Calculated properties

With r2SCAN, we obtain for cubic BaTiO3 (Pm-3m) a K of 181 GPa. As measured, it has a bulk modulus of 200 GPa (cubic perovskite).